First-principles data

Q: What does BLYP give for NaScCdF6 (P3)?
A: The unit-cell volume (Z = 1) is 108.0 Å³.

Q: What does PET-MAD-S 1.6 (machine-learned potential) give for MgAu4S6 (R-3m, #166)?
A: The cell volume V (hexagonal axes, Z = 3) is 865.9 Å³.

Task: estimate the DFT-r2SCAN result for Sr4Ga3Si (Pmm2).
Answer: volume of the unit cell 242.7 Å³, number of formula units Z 1 and volume per atom 30.34 Å³

Q: What does MACE-MPA-0 (machine-learned potential) give for Ti5CuNi2 (I4/mmm, #139)?
A: The unit cell volume is 230.0 Å³, the number of atoms in the cell is 16 and the volume per atom is 14.38 Å³.

Q: What does DFT (LDA) give for VWIrAu (Pmmm, #47)?
A: The cell volume is 57.53 Å³ and the number of atoms in the cell is 4.

Task: estimate the DFT-PBEsol result for Ti2TaV3C4 (P-3m1).
Answer: cell volume V (10 atoms) 113.6 Å³

Q: What does DFT-r2SCAN give for CdTl4P4Se (R3m, #160)?
A: The volume of the conventional unit cell (hexagonal axes, Z = 3) is 836.8 Å³.

Q: What does DFT-r2SCAN give for ZrNiRhZn (I-4m2)?
A: The volume of the conventional unit cell (8 atoms) is 117.2 Å³.